tetragonal lead titanium oxide (space group #99) / DFT-r2SCAN / lowest zone-centre optic mode frequency (negative when imaginary): 98.85 1/cm / one-third of the trace of the high-frequency dielectric tensor: 5.935 / zero-frequency electronic refractive index (directional average): 2.436 / birefringence (ne − no): -0.064; vs expt.: electronic permittivity = 7 (300 K), refractive index = 2.75 (tetragonal, at 589 nm)
As2In7Sb5 (space group #160), -1.5% uniaxial strain along [11-20] / DFT-r2SCAN / lowest zone-centre optic mode frequency (negative when imaginary): 21.01 1/cm
Al2BiSb (space group #166) / DFT-HSE06 / lowest zone-centre optic mode frequency (negative when imaginary): 59.52 1/cm
layered perovskite F4MgRb2 / DFT-HSE06 / lowest zone-centre optic mode frequency (negative when imaginary): 79.80 1/cm